Computed values

| Formula | Symmetry | Theory | Result |
|---|---|---|---|
| Cs3Ca2PaS6 | C2/m | r2SCAN+rVV10 | occupied S 3p band center relative to the valence band maximum -1.03 eV |
| RbBiZnS$_3$ | P2$_1$/m | r2SCAN+rVV10 | occupied Zn 3d band center relative to the valence band maximum -6.07 eV; number of 3p electrons per sulfur atom in filled states 5.0; occupied S 3p band center relative to the valence band maximum -1.85 eV |
| AgPb$_2$HCl$_6$ | P2$_1$/c | r2SCAN+rVV10 | occupied H 1s band center relative to the valence band maximum -6.11 eV; number of 3p electrons per chlorine atom in filled states 5.5; occupied Cl 3p band center relative to the valence band maximum -2.35 eV |
| Rb3TaPo2S2 | Fmm2 | r2SCAN+rVV10 | occupied S 3p band center relative to the valence band maximum -2.29 eV |
| RbTlCu$_2$Cl$_4$ | I222 | r2SCAN+rVV10 | occupied Cu 3d band center relative to the valence band maximum -1.09 eV; number of 3p electrons per chlorine atom in filled states 5.6; occupied Cl 3p band center relative to the valence band maximum -3.61 eV |
| In$_2$SeS$_2$ | P$\bar{3}$m1 | r2SCAN+rVV10 | occupied S 3p band center relative to the valence band maximum -2.06 eV |
| Rb$_2$GaSb$_2$ | Pnma | r2SCAN+rVV10 | occupied Sb 5s band center relative to the valence band maximum -8.48 eV; number of 5p electrons per antimony atom in filled states 3.9; occupied Sb 5p band center relative to the valence band maximum -1.62 eV |
| ordered Cs$_{0.5}$Na$_{0.5}$SnBr$_3$ | R3 | r2SCAN+rVV10 | occupied Br 4p band center relative to the valence band maximum -2.91 eV |
| RbLaCdS$_3$ | Cmcm | r2SCAN+rVV10 | occupied Cd 4d band center relative to the valence band maximum -7.59 eV; number of 3p electrons per sulfur atom in filled states 5.0; occupied S 3p band center relative to the valence band maximum -1.25 eV |
| CdSb$_4$Se$_7$ | P$\bar{3}$m1 | r2SCAN+rVV10 | occupied Se 4p band center relative to the valence band maximum -3.08 eV |
| Tl$_5$Te$_2$At | I4/mcm | r2SCAN+rVV10 | occupied Te 5p band center relative to the valence band maximum -2.01 eV; number of 6p electrons per astatine atom in filled states 5.1; occupied At 6p band center relative to the valence band maximum -2.62 eV |
| RbTlIBr | P4/mmm | r2SCAN+rVV10 | occupied I 5p band center relative to the valence band maximum -1.41 eV; number of 4p electrons per bromine atom in filled states 5.5; occupied Br 4p band center relative to the valence band maximum -1.54 eV |
| Cs$_3$PbHg$_2$Cl$_9$ | P$\bar{3}$m1 | r2SCAN+rVV10 | occupied Hg 5d band center relative to the valence band maximum -6.20 eV; number of 3p electrons per chlorine atom in filled states 5.6; occupied Cl 3p band center relative to the valence band maximum -2.44 eV |
| CsTl2MoBr6 | P21/c | r2SCAN+U+rVV10 | occupied Mo 4d band center relative to the valence band maximum -2.80 eV; number of 4p electrons per bromine atom in filled states 5.4; occupied Br 4p band center relative to the valence band maximum -2.07 eV |
| Cs$_2$AgCeI$_6$ | Fm$\bar{3}$m | r2SCAN+U | occupied Ce 4f band center relative to the valence band maximum -0.05 eV; number of 5p electrons per iodine atom in filled states 5.5; occupied I 5p band center relative to the valence band maximum -1.63 eV |
| KTl$_2$Cl$_3$ | Immm | r2SCAN+rVV10 | occupied Cl 3p band center relative to the valence band maximum -1.99 eV |